With r²SCAN, we obtain for tetragonal Tl4NpO5 in I4/m a net moment of 0.00 μB/atom.
Calculations on tetragonal Cu4MnSe4 in I-42m (pressurized to 8 GPa) with r²SCAN yield a net moment of 0.36 μB/atom.
Calculations on L10 FeNi in P4/mmm (uniaxial strain ∥ [001]: +2.4%) with HSE06 yield a net moment of 1.79 μB/atom. In the lab, unstrained Fe0.5Ni0.5 (alloy, Fm-3m) shows a saturation moment per atom of 1.56 μB (single crystal, 300 K, disordered, volume magnetization).
Calculations on orthorhombic Ba2MnSe4 in Fmmm (uniaxial strain ∥ [100]: -1%) with PBEsol (remark: not the ground state) yield a net moment of 0.00 μB/atom.
With LDA, we obtain for tetragonal Ta2VO6 in P4_2/mnm (remark: not the ground state) a net moment of 0.32 μB/atom.
With r²SCAN+rVV10, we obtain for rhombohedral CsYbS2 in R-3m a net moment of 0.00 μB/atom.
With r²SCAN, we obtain for orthorhombic Sc2CoCuIn4 in Amm2 a net moment of 0.00 μB/atom.
Calculations on tetragonal BaRu2SnO6 in P4/mmm with HSE06 yield a net moment of 0.40 μB/atom.
With r²SCAN+rVV10, we obtain for triclinic Mg2Hf2OHF13 in P1 a net moment of 0.00 μB/atom.
With r²SCAN, we obtain for hexagonal RuOs in P-6m2 a net moment of 0.00 μB/atom.
With r²SCAN, we obtain for rhombohedral ordered Ta0.25Nb0.75Fe2 in R3m (ferromagnetic configuration) a net moment of 1.46 μB/atom.
With r²SCAN+U+rVV10, we obtain for trigonal MnHfCl6 in P-31c (remark: the magnetic order is undecided) a net moment of 0.00 μB/atom.
Calculations on rhombohedral Yb2(C3H2O6)3·6H2O in R32 with r²SCAN+rVV10 yield a net moment of 0.04 μB/atom.
Calculations on Ba7Ta3O15 in P1 with r²SCAN yield a net moment of 0.04 μB/atom.
With r²SCAN, we obtain for Ge4Mo3N9 in Pm a net moment of 0.00 μB/atom.
Calculations on monoclinic Tl2U3Se6 in C2/m with r²SCAN+rVV10 yield a net moment of 0.00 μB/atom.
With r²SCAN+rVV10, we obtain for triclinic MnFeSe2I in P-1 a net moment of 0.00 μB/atom.
With WC, we obtain for tetragonal Rh4Co5 in I4/mmm a net moment of 1.01 μB/atom.
With r²SCAN+U, we obtain for trigonal BaMnV2O8 in P-3 a net moment of 0.25 μB/atom.
With PBEsol, we obtain for rutile CrO2 a net moment of 0.67 μB/atom. As measured, it has a saturation moment per atom of 0.67 μB (rutile, 0 K).
Calculations on tetragonal CoNi47Ge16 in I4/mmm with r²SCAN yield a net moment of 0.00 μB/atom.
With r²SCAN, we obtain for ScMn2Ga5 in I4/mmm a net moment of 0.00 μB/atom.
With r²SCAN, we obtain for rhombohedral CrSbSe2 in R-3m a net moment of 0.00 μB/atom.
Calculations on rock-salt MnO in Fm-3m with r²SCAN+U yield a net moment of 0.00 μB/atom.
With PBEsol, we obtain for tetragonal RaCrS2 in P4/nmm (ferromagnetic configuration) a net moment of 0.99 μB/atom.
With r²SCAN, we obtain for monoclinic Bi2(SO4)2(S2O3) in Cc a net moment of 0.00 μB/atom.
With HSE06, we obtain for ZnBe2Te3 in Cmc21 a net moment of 0.00 μB/atom.
Calculations on monoclinic Rb2NaUCl6 in P2_1/c with r²SCAN+U yield a net moment of 0.30 μB/atom.
Calculations on Fr3TiTe3 in C2/m with r²SCAN+rVV10 yield a net moment of 0.00 μB/atom.
Calculations on orthorhombic TiCu2 in Cmcm with r²SCAN yield a net moment of 0.00 μB/atom.
Calculations on tetragonal SrScAu in P4/nmm with r²SCAN yield a net moment of 0.20 μB/atom.
With r²SCAN+U, we obtain for Li4CuNi3O8 in C2/m a net moment of 0.06 μB/atom.